Compound, Space group, Case, Theory, E_ads of CO (HSE06) [eV]
Sc3MoN4(10-1), "P2/c, monoclinic", -, the study of adsorption in HSE06 (starting from r2SCAN's structures), -0.97
SrCa2GeI2(001), "C2/m, monoclinic", slab: large, the study of adsorption in HSE06 (starting from r2SCAN+rVV10's structures), -0.53